First-principles data

Q: What does r2SCAN+rVV10 with HSE06 band edges give for a Co-for-In substitution (Co_In) in In2 Se1 Te2 (No. 9) (4a position (0.05, 0.26, 0.51), optimal growth conditions for forming this defect)?
A: The defect formation energy at mid-gap is 0.73 eV.

Task: estimate the r2SCAN+rVV10 result for Ca2 Cl6 Sr1 (No. 162).
Answer: electron mass m* in the basal (ab) plane 0.83 mₑ and electron effective mass along the c axis 1.3 mₑ

Q: What does r2SCAN+rVV10 give for non-crystalline tantalum titanium niobium oxide (Ta0.58Ti0.35Nb0.07O2.325) (remark: a learned potential made the glass)?
A: The dens. is 6.410 g cm⁻³, the E is 99.529 GPa, the ⟨CN_cation⟩ is 5.603, the average bond length d_avg is 1.950 Å and the formation energy per atom is -3.098 eV/atom.

Task: estimate the N12 result for Au1 Ru2 Ti3 (No. 123).
Answer: formation energy -0.54 eV/atom

Task: estimate the r2SCAN+rVV10 result for Ag1 Po1 Rb1 (No. 194).
Answer: formation energy -0.60 eV/atom

Task: estimate the r2SCAN result for Cu2 Mn1 Te3 (No. 43).
Answer: crystallographic density D_x 5.85 g cm⁻³, decomposition energy (negative if stable) 64 meV per atom, cohesive energy E_c 3.17 eV/atom and N(E_F) 0.70 per eV per atom

Q: What does rev-vdW-DF2 give for Hf4 S9 Se1 Zr1 (No. 156)?
A: The m_e* is 0.67 mₑ.

Task: estimate the PET-OMAD-S (machine-learned potential) result for Cd4 Mg1 S4 Se1 (No. 160) ((11-20) plane strained biaxially by +0.8%).
Answer: energy difference ΔE with respect to the unstrained lattice 0.865 meV per atom and ⟨σ_∥⟩ (tension positive) 0.680 GPa

Task: estimate the HSE06 result for a Zr-for-Er substitution (Zr_Er) in Er1 F1 Mo1 O4 (No. 14) (remark: further charges may be stable; 4f levels left out).
Answer: E(+1/0) - E_VBM 4.39 eV and E_CBM - E(+1/0) 0.85 eV

Task: estimate the PBEsol result for Co2 Cr1 Mn1 Ta2 (No. 12).
Answer: crystallographic density D_x 12.88 g cm⁻³, nearest-neighbor distance averaged over all atoms 2.468 Å, cell length a 8.138 Å, b 4.819 Å, cell length c 4.633 Å and β (conventional cell) 123.6 °

Q: What does r2SCAN+rVV10 give for Al1 Se3 Y1 (No. 6)?
A: The electron density-of-states effective mass is 0.69 mₑ, the effective density of states in the conduction band at room temperature is 1.4e+19 cm⁻³, the energy offset of the second conduction band from the first is 0.89 eV, the effective mass of holes is 0.95 mₑ, the effective hole mass for density of states calculations is 2.8 mₑ and the N_v at room temperature is 1.2e+20 cm⁻³.

Q: What does r2SCAN give for Mn8 Ta1 Ti3 (No. 156)?
A: The N_3d(E_F) of Ti in states/(eV·Ti atom) is 0.52, the N_5d(E_F) of Ta in states/(eV·Ta atom) is 0.56 and the N_3d(E_F) of Mn in states/(eV·Mn atom) is 0.32.

Task: estimate the r2SCANh result for AgAlTeS (Cc).
Answer: low-frequency dielectric constant 8.5

Q: What does r2SCAN give for Co4 Hf3 Mg1 (No. 166)?
A: The N_5d(E_F) of Hf in states/(eV·Hf atom) is 0.37 and the N_3d(E_F) of Co in states/(eV·Co atom) is 0.18.

Task: estimate the r2SCAN result for Mn1 Pd1 Sc2 (No. 123).
Answer: d(log moment)/d(log volume) 0.55 and bulk modulus 83.6 GPa

Task: estimate the r2SCAN result for Bi2 Ca1 O8 Pb1 (No. 3).
Answer: K_0 110 GPa